r2SCAN run on CFe₂GeLu [Cmcm, no. 63] finished: bulk modulus B0 = 142 GPa
r2SCAN run on CaFO₄Ru [C2/m, no. 12] finished: occupation n_4d per Ru atom = 5.2, centroid of the occupied Ru 4d PDOS (E_VBM = 0) = -6.76 eV, occupation n_2p per O atom = 4.7, centroid of the occupied O 2p PDOS (E_VBM = 0) = -4.04 eV, occupation n_2p per F atom = 5.8, centroid of the occupied F 2p PDOS (E_VBM = 0) = -2.49 eV
r2SCAN with HSE06 band edges run on brownmillerite GaO₅ScSr₂, antisite Sr on the Sc sublattice, in the growth that favours it most (remark: further charges may be stable) finished: formation energy (charge +1, Fermi level at VBM) = 3.12 eV, formation energy (charge 0, Fermi level at VBM) = 2.75 eV, formation energy (charge -1, Fermi level at VBM) = 3.84 eV
r2SCAN+rVV10 run on F₄H₄NSc [Pnma, no. 62] finished: effective mass of electrons along the crystallographic c axis = 1.5 m₀, me* along b = 1.7 m₀
r2SCAN+U run on double perovskite bismuth nickel manganese oxide [P2₁/c, no. 14] finished: K/G = 2.07, vl = 5.10 km s⁻¹, transverse sound velocity = 2.76 km s⁻¹, mean sound velocity vm = 3.08 km s⁻¹, Debye temp. = 405 K, minimum lattice thermal conductivity κ_min = 1.2 W/mK
r2SCAN+rVV10 run on NaCuZrCl6 [P-31c] finished: effective mass of electrons = 9.30 m₀
r2SCAN with HSE06 band edges run on δ′-SrSiO3 [P21/c], P on Si's site, site 4e at 0.45 0.65 0.12, in the growth that favours it most finished: formation energy (charge +1, Fermi level at VBM) = -2.86 eV, formation energy (charge 0, Fermi level at VBM) = 2.79 eV, formation energy (charge -1, Fermi level at VBM) = 6.67 eV
r2SCAN+U+rVV10 run on CuH₁₀O₁₆P₄ [P1̄, no. 2] finished: hull distance = 0.0 meV/atom, density = 2.65 g cm⁻³
PBEsol run on Co2Ni2PtAl5 [P2/m] finished: formation enthalpy = -0.70 eV/atom
r2SCAN run on Ge₄La₃Pd₄ [C2/m, no. 12], substitutional Si on the Ge site (5-fold site), 1 in 12 finished: density of states within about 0.4 eV of the Fermi energy = 0.611 states/eV per atom
r2SCAN+rVV10 run on Sr2InSbTe5 [Cmc21] finished: theoretical lowest direct bandgap = 1.18 eV, theoretical band gap with SOC = 0.86 eV
r2SCAN+rVV10 run on B1 barium selenide finished: density = 4.98 g cm⁻³, energy above the convex hull of competing phases = -340 meV/atom, atomization energy per atom = 4.86 eV/atom [observed: density = 5.02 g/cm³ (cubic, 298 K), cohesive energy = 800 kJ/mol (heats of formation)]
HSE06 run on AmCr₂La₃O₁₂V₂ [P2, no. 3] finished: theoretical Eg = 1.95 eV
HSE06 run on CdZrIrNi [F-43m] finished: density of states within about 0.2 eV of the Fermi energy = 0.515 states/eV per atom, mean magnitude of the group velocity on the Fermi surface = 5.533 10⁵ m/s, stiffness matrix element C11 = 145.6 GPa, stiffness matrix element C12 = 184.3 GPa, stiffness matrix element C44 = 73.71 GPa
r2SCAN run on AuSn [P21/m] finished: average atomic basin volume of gold from Bader analysis = 23.7 Å³, average atomic basin volume of tin from Bader analysis = 20.5 Å³
r2SCAN+rVV10 run on Cl₂I₄Rb₂Th [C2/m, no. 12] finished: mean atomic volume = 40.2 Å3/atom
HSE06 run on zirconium disulfide [P6₃/mmc, no. 194] finished: theoretical monolayer energy gap = 2.02 eV
rev-vdW-DF2 run on As₂SSe₂ [C2/m, no. 12], at 2 GPa finished: mean atomic volume = 21.7 Å3/atom
r2SCAN+rVV10 run on Ag2Cu2O3 [I41/amd] finished: maximum local magnetic moment = 0.58 μ_B, net magnetization = 0.00 T, min(E_non-FM) − EFM = -44.3 meV per magnetic atom
r2SCAN+U run on CrO₆OsPb₂ [R3̄, no. 148] finished: mean atomic volume = 12.2 Å3/atom
r2SCAN run on Ag₃Al₅ [C2/m, no. 12] (remark: metallic, and in good metals electrons carry most of the heat) finished: K/G = 3.23, vl = 4.88 km s⁻¹, transverse sound velocity = 2.28 km s⁻¹, mean sound velocity vm = 2.57 km s⁻¹, Debye temp. = 301 K, minimum lattice thermal conductivity κ_min = 0.81 W/mK
r2SCAN run on AuCo₂Ta₂ [P4/mbm, no. 127] finished: DOS at the Fermi level = 0.59 per eV per atom
r2SCAN run on CoCrMnSi [F4̄3m, no. 216] finished: d ln μ/d ln V of the magnetic moment μ = 2.77, modulus of hydrostatic compression = 164 GPa
r2SCAN+SOC run on Ir₃LaMg₃Y₂ [Amm2, no. 38], (010) face, 18.8 Å film finished: electron work function = 2.99 eV
PBEsol run on AgAuEu₂Mg₄ [Amm2, no. 38] finished: mean nearest-neighbour (NN) distance of silver for a coordination number of 9 = 2.946 Å
LDA run on Mg₃O₄Zn [Cmmm, no. 65], +1% biaxial strain in the (001) plane finished: E_strain = 2.167 meV/atom, mean in-plane stress σ∥ (positive = tensile) = 3.712 GPa
r2SCAN+rVV10 run on Tl2O [R-3m], (0001) surface finished: surface semilocal EA = 4.00 eV, surface semilocal IP = 4.76 eV
r2SCAN+U run on Ni2GeO4 [Fd-3m] finished: mean atomic volume = 10.0 Å3/atom
PBEsol run on Pt3Au [Pm-3m] finished: lowest Γ-point phonon frequency excluding acoustic modes (imaginary reported as negative) = 116.1 cm⁻¹
r2SCAN with HSE06 band edges run on BeLiP [P4/nmm, no. 129], substitutional Mg on the Li site, in the growth that favours it most finished: formation energy (charge +1, Fermi level at VBM) = -0.30 eV, formation energy (charge 0, Fermi level at VBM) = 1.44 eV
r2SCAN+rVV10 run on Na₂PuScSe₄ [P2/m, no. 10] finished: effective density of states at the valence band edge at 300 K = 1.4e+19 per cm³, energy separation to the next valence band of the same spin = 0.34 eV, separation of the valence-band edges of the two spin channels = 1.27 eV
r2SCAN+rVV10 run on Pa₂Te₂Th [I4/mmm, no. 139], (103) face finished: electron work function = 3.79 eV